DFT results

At the HSE06 level, PbCu2Te2O6Cl2 (P21) shows a largest sphere-integrated Cu moment magnitude of 0.73 μB.
According to HSE06, CrK5Cl8 (Cmmm) has a largest sphere-integrated Cr moment magnitude of 2.79 μB.
At the HSE06 level, UYSr2O6 (P21/c) shows a largest sphere-integrated U moment magnitude of 0.88 μB.
At the HSE06 level, VFe2Br8 (C2/m) shows a largest sphere-integrated Fe moment magnitude of 3.86 μB, a largest sphere-integrated V moment magnitude of 2.43 μB and a largest sphere-integrated Br moment magnitude of 0.17 μB.
At the HSE06 level, Pa2NHTe2 (Ibam) shows a largest sphere-integrated Pa moment magnitude of 0.75 μB.
According to HSE06, Ag2RbF4 (C2/c) has a largest sphere-integrated Ag moment magnitude of 0.57 μB and a largest sphere-integrated F moment magnitude of 0.10 μB.
At the HSE06 level, ScMg3Cs2F12 (R-3m) shows a largest sphere-integrated F moment magnitude of 0.16 μB.
According to HSE06, NiMn3Cr2P6O24 (P1) has a largest sphere-integrated Mn moment magnitude of 3.26 μB, a largest sphere-integrated Cr moment magnitude of 2.51 μB and a largest sphere-integrated Ni moment magnitude of 1.72 μB.
At the HSE06 level, Ag2ClF2 (Fddd) shows a largest sphere-integrated Ag moment magnitude of 0.27 μB and a largest sphere-integrated Cl moment magnitude of 0.19 μB.
According to HSE06, MgIr3S6O24 (R3) has a largest sphere-integrated Ir moment magnitude of 0.46 μB.
According to HSE06, RhRb4SCl12 (P4/mmm) has a largest sphere-integrated Rh moment magnitude of 0.69 μB.
At the HSE06 level, Co2CaSi4O12 (C2) shows a largest sphere-integrated Co moment magnitude of 3.16 μB and a largest sphere-integrated O moment magnitude of 0.13 μB.
At the HSE06 level, TcCr2AsO6 (P1) shows a largest sphere-integrated Cr moment magnitude of 3.02 μB, a largest sphere-integrated Tc moment magnitude of 1.49 μB and a largest sphere-integrated O moment magnitude of 0.11 μB.
According to HSE06, BaYCo4O7 (Cc) has a largest sphere-integrated Co moment magnitude of 2.86 μB and a largest sphere-integrated O moment magnitude of 0.22 μB. Measurements on BaYCo4O7 (orthorhombic Pbn2_1, Pna21) find an ordered moment of 3.29 μB (for Co, 2 K, Co in triangular layers, neutron diffraction).
At the HSE06 level, VTiO4 (C2/m) shows a largest sphere-integrated V moment magnitude of 0.72 μB.
According to HSE06, CoHgTlCl5 (C2/c) has a largest sphere-integrated Co moment magnitude of 2.60 μB.